formula; symmetry; theory; result
Nb₂HfBa₂Cs₂O₁₀; No. 139; r2SCAN meta-GGA; "unit cell volume 544.0 Å³; number of atoms in the cell 34"
Ni2PSbS2; P21; DFT (PBE); unit cell volume (Z = 2) 193.3 Å³
Al₂InMn; No. 140; r2SCAN meta-GGA; "unit cell volume 569.9 Å³; number of formula units Z 8; volume per atom 17.81 Å³"
InS; No. 166; SevenNet-0+D3(BJ) (machine-learned potential); "unit cell volume (hexagonal axes) 315.8 Å³; number of formula units Z 6"
DyFeCo4; P-6m2; SevenNet-l3i5 (machine-learned potential); "unit cell volume (Z = 1) 83.60 Å³; volume per atom 13.93 Å³"
thortveitite-type Cr₂P₂O₇; -; DFT (PBEsol); unit cell volume (Z = 2) 257.9 Å³
Pb₈S₆SeTe; No. 166; SCAN; unit cell volume (hexagonal axes, 48 atoms) 1321 Å³
AgInHfBr6; R3; vdW-DF-cx; "unit cell volume (hexagonal axes, Z = 3) 816.8 Å³; volume per atom 30.25 Å³"
rhombohedral Sn₂K₂O₃; -; DFT-LDA; "unit cell volume (hexagonal axes, 21 atoms) 413.0 Å³; volume per atom 19.67 Å³"
V₂TiO₇; No. 148; r2SCAN+U; "unit cell volume (hexagonal axes) 3734 Å³; number of formula units Z 24"
TlMg₇; No. 187; SCAN; unit cell volume (8 atoms) 176.9 Å³
Cu₂MgCa₂; No. 71; BEEF-vdW; "unit cell volume 239.6 Å³; number of formula units Z 2"
TaPt5; C2/m; EAM (force field); "unit cell volume (12 atoms) 186.5 Å³; volume per atom 15.54 Å³"
AlInCaF₆; No. 149; DFT (PBEsol); "unit cell volume 150.7 Å³; number of atoms in the cell 9"
Ca₂Ba₃O₅; No. 12; r2SCAN meta-GGA; "unit cell volume 1428 Å³; number of formula units Z 8"
AlCu₂LaMg; No. 119; vdW-DF3-opt2; "unit cell volume 194.6 Å³; number of atoms in the cell 10"
PbLiAs; No. 131; DFT (PBE); unit cell volume (6 atoms) 173.1 Å³
Mn3Co2Ge3; P63/mcm; MACE-MPA-0 (machine-learned potential); unit cell volume (16 atoms) 205.4 Å³
Cr₃RbS₅; No. 12; r2SCAN meta-GGA; "unit cell volume 706.0 Å³; number of atoms in the cell 36"
InAlN₂; No. 115; PW91; "unit cell volume 52.42 Å³; number of atoms in the cell 4"
GaInPSb; No. 156; DFT (PBE); "unit cell volume 112.3 Å³; number of formula units Z 1"
RuSi₂; No. 123; WC; "unit cell volume 42.86 Å³; number of atoms in the cell 3; volume per atom 14.29 Å³"
MgPbSeTe; No. 156; DFT-LDA; "unit cell volume 133.4 Å³; number of atoms in the cell 4"
BaNi12B6; R-3m; r2SCAN meta-GGA; "unit cell volume (hexagonal axes, 57 atoms) 592.8 Å³; volume per atom 10.40 Å³"